DFT results

compound	symmetry	theory	remark	anisotropy factor κ<sub>lat</sub>(max)/κ<sub>lat</sub>(min) at T = 300 K from the BTE with the HSE06 hybrid functional	lowest principal lattice thermal conductivity (LTC) at 300 K from an HSE06 phonon BTE calculation [W/mK]	Tr(κ<sub>ph</sub>)/3 at 300 K at the HSE06 level [W/mK]
La<sub>3</sub>MoO<sub>6</sub>	R-3	Boltzmann equation in the hybrid HSE06	without scattering by spins	1.48	4.94	6.52